DFT results

According to r²SCAN+rVV10, IrSrBa₃ (space group No. 9) has an elastic constant (C11) of 24.2 GPa, an elastic constant (C12) of 4.2 GPa, an elastic constant (C13) of 7.9 GPa, an elastic constant (C22) of 22.4 GPa, an elastic constant (C23) of 8.0 GPa and an elastic constant (C33) of 17.3 GPa.
According to r2SCAN, ScMo2Fe9 (space group R-3m) has an elastic constant (C11) of 302 GPa, an elastic constant (C12) of 105 GPa, an elastic constant (C13) of 94.8 GPa, an elastic constant (C33) of 307 GPa, an elastic constant (C44) of 82.7 GPa and an elastic constant (C14) of 6.7 GPa.
At the r²SCAN+U level, NiRb₂O₂ (space group No. 139) shows an elastic constant (C11) of 40.0 GPa, an elastic constant (C12) of 21.2 GPa, an elastic constant (C13) of 20.8 GPa, an elastic constant (C33) of 70.9 GPa, an elastic constant (C44) of 9.3 GPa and an elastic constant (C66) of 21.9 GPa.
At the r2SCAN level, SnGaZr₄C₂ (space group No. 187) shows an elastic constant (C11) of 268 GPa, an elastic constant (C12) of 74.1 GPa, an elastic constant (C13) of 76.4 GPa, an elastic constant (C33) of 249 GPa and an elastic constant (C44) of 94.6 GPa.
According to r2SCAN, InPtGe (space group No. 166) has an elastic constant (C11) of 151 GPa, an elastic constant (C12) of 97.2 GPa, an elastic constant (C13) of 96.8 GPa, an elastic constant (C33) of 145 GPa, an elastic constant (C44) of 22.7 GPa and an elastic constant (C14) of -1.7 GPa.
According to r2SCAN, In₂Ni₈As (space group No. 123) has an elastic constant (C11) of 224 GPa, an elastic constant (C12) of 149 GPa, an elastic constant (C13) of 148 GPa, an elastic constant (C33) of 225 GPa, an elastic constant (C44) of 88.6 GPa and an elastic constant (C66) of 91.5 GPa.
At the r2SCAN level, Ga₂Zn₄Y (space group No. 65) shows an elastic constant (C44) of 55.1 GPa, an elastic constant (C55) of 47.3 GPa and an elastic constant (C66) of 44.8 GPa.
According to r2SCAN, TlCdN₃O₆ (space group No. 146) has an elastic constant (C11) of 55.3 GPa, an elastic constant (C12) of 27.8 GPa, an elastic constant (C13) of 29.0 GPa, an elastic constant (C33) of 49.1 GPa, an elastic constant (C44) of 19.3 GPa and an elastic constant (C14) of 5.5 GPa.
At the r2SCAN level, IrBa₂O₅ (space group No. 62) shows an elastic constant (C11) of 135 GPa, an elastic constant (C12) of 52.3 GPa, an elastic constant (C13) of 53.1 GPa, an elastic constant (C22) of 187 GPa, an elastic constant (C23) of 64.6 GPa and an elastic constant (C33) of 156 GPa.
According to r2SCAN, AlInAu (space group No. 129) has an elastic constant (C11) of 141 GPa, an elastic constant (C12) of 64.4 GPa, an elastic constant (C13) of 79.1 GPa, an elastic constant (C33) of 127 GPa, an elastic constant (C44) of 42.7 GPa and an elastic constant (C66) of 28.6 GPa.
According to r2SCAN, ordered ScGa₀.₅Al₁.₅ (space group No. 25) has an elastic constant (C44) of 73.1 GPa, an elastic constant (C55) of 83.8 GPa and an elastic constant (C66) of 85.1 GPa.
At the r2SCAN level, Pt₇IrRh₄ (space group No. 164) shows an elastic constant (C11) of 420 GPa, an elastic constant (C12) of 230 GPa, an elastic constant (C13) of 202 GPa, an elastic constant (C33) of 447 GPa, an elastic constant (C44) of 98.1 GPa and an elastic constant (C14) of 20.3 GPa.
According to r2SCAN, Zn₄Pd₃MgSr₂ (space group No. 115) has an elastic constant (C11) of 87.6 GPa, an elastic constant (C12) of 44.2 GPa, an elastic constant (C13) of 64.9 GPa, an elastic constant (C33) of 89.7 GPa, an elastic constant (C44) of 27.5 GPa and an elastic constant (C66) of 19.7 GPa.
At the r2SCAN level, ZnAu₃Mg₂Sc₂ (space group No. 115) shows an elastic constant (C11) of 162 GPa, an elastic constant (C12) of 46.1 GPa, an elastic constant (C13) of 82.9 GPa, an elastic constant (C33) of 127 GPa, an elastic constant (C44) of 57.3 GPa and an elastic constant (C66) of 20.2 GPa.
At the r2SCAN level, InZn₅Ag₆ (space group No. 65) shows an elastic constant (C44) of 54.7 GPa, an elastic constant (C55) of 58.2 GPa and an elastic constant (C66) of 22.9 GPa.
According to r²SCAN+U, FeV₃P₆O₂₄ (space group No. 146) has an elastic constant (C11) of 135 GPa, an elastic constant (C12) of 12.2 GPa, an elastic constant (C13) of 45.0 GPa, an elastic constant (C33) of 89.6 GPa, an elastic constant (C44) of 43.7 GPa and an elastic constant (C14) of -6.2 GPa.
According to r2SCAN, Ga₃Pd₂Ba₂ (space group No. 12) has an elastic constant (C46) of 3.1 GPa.
According to r2SCAN, Cu₃PdBa₄ (space group No. 25) has an elastic constant (C11) of 42.3 GPa, an elastic constant (C12) of 11.7 GPa, an elastic constant (C13) of 16.1 GPa, an elastic constant (C22) of 42.6 GPa, an elastic constant (C23) of 15.3 GPa and an elastic constant (C33) of 15.2 GPa.
At the r2SCAN level, RuFe₃Hf₄ (space group No. 123) shows an elastic constant (C11) of 335 GPa, an elastic constant (C12) of 88.4 GPa, an elastic constant (C13) of 84.1 GPa, an elastic constant (C33) of 346 GPa, an elastic constant (C44) of 69.0 GPa and an elastic constant (C66) of 77.7 GPa.
At the r²SCAN+rVV10 level, Bi₃Sr₇O₂ (space group No. 139) shows an elastic constant (C11) of 76.3 GPa, an elastic constant (C12) of 27.8 GPa, an elastic constant (C13) of 32.0 GPa, an elastic constant (C33) of 42.9 GPa, an elastic constant (C44) of 25.8 GPa and an elastic constant (C66) of 33.9 GPa.
At the r2SCAN level, MgTiRhGa (space group F-43m) shows an elastic constant (C11) of 171 GPa, an elastic constant (C12) of 129 GPa and an elastic constant (C44) of 102 GPa.
According to r2SCAN, Zn₃Zr₃O (space group No. 227) has an elastic constant (C11) of 238 GPa, an elastic constant (C12) of 82.2 GPa and an elastic constant (C44) of 80.4 GPa.
According to r2SCAN, Zr₄AsSe₅ (space group No. 12) has an elastic constant (C11) of 156 GPa, an elastic constant (C12) of 30.4 GPa, an elastic constant (C13) of 18.9 GPa, an elastic constant (C22) of 139 GPa, an elastic constant (C23) of 51.8 GPa and an elastic constant (C33) of 104 GPa.
According to r2SCAN, Rh₃Te₄ (space group No. 12) has an elastic constant (C11) of 128 GPa, an elastic constant (C12) of 66.7 GPa, an elastic constant (C13) of 46.0 GPa, an elastic constant (C22) of 166 GPa, an elastic constant (C23) of 84.1 GPa and an elastic constant (C33) of 155 GPa.